TaBiO4 (Cmcm)
functional: PET-MAD-S 1.6 (machine-learned potential)
cell volume V (Z = 4): 336.4 Å³

orthorhombic LaCuIn₂Si (Imm2)
functional: MACE-MPA-0 (machine-learned potential)
remark: doubtful: it relaxed to a cell whose proportions differ from the given one's by over 8%
cell volume V: 224.6 Å³
number of atoms in the cell: 10

In3AsTe2Br2 (P3m1)
functional: DFT-r2SCAN
cell volume V (Z = 1): 285.4 Å³

cubic MgPt₃Ga₃ (Ia-3d)
functional: DFT-r2SCAN
cell volume V: 1793 Å³
number of formula units Z: 16

Al3Ta2N3O4 (I-4m2)
functional: DFT-PBEsol
cell volume V (24 atoms): 281.6 Å³

tetragonal CsBrF₂ (P4/mmm)
functional: DFT-r2SCAN
cell volume V: 106.4 Å³
number of atoms in the cell: 4

orthorhombic NaLi₂Cl₃ (Cmc2₁)
functional: DFT-r2SCAN
cell volume V: 546.7 Å³
number of atoms in the cell: 24
volume per atom: 22.78 Å³

cubic YbIn₃ (Pm-3m)
functional: DFT-r2SCAN
cell volume V: 97.68 Å³
number of formula units Z: 1

Li2ReSe3 (R-3c)
functional: MACE-MPA-0 (machine-learned potential)
cell volume V (hexagonal axes): 631.9 Å³
number of formula units Z: 6
volume per atom: 17.55 Å³

monoclinic Fe₂SeS₃ (Pm)
functional: r2SCAN+rVV10
cell volume V: 84.54 Å³
number of formula units Z: 1

monoclinic In₃AgSn (Cm)
functional: PET-OMat-S (machine-learned potential)
cell volume V: 256.4 Å³
number of atoms in the cell: 10

cubic YCu₅ (F-43m)
functional: optB86b-vdW
cell volume V: 342.9 Å³
number of formula units Z: 4
volume per atom: 14.29 Å³

tetragonal AlGaP₂ (P-4m2)
functional: GFN1-xTB (tight binding)
cell volume V: 87.79 Å³
number of formula units Z: 1

orthorhombic NH₄PbI₃ (Pnma)
functional: r2SCAN+rVV10
cell volume V (36 atoms): 840.2 Å³

tetragonal HgP₂ (P4₃2₁2)
functional: PET-OMat-S (machine-learned potential)
cell volume V: 572.2 Å³
number of formula units Z: 8

SnMoO5 (Amm2)
functional: DFT-PBEsol
cell volume V: 194.8 Å³
number of formula units Z: 2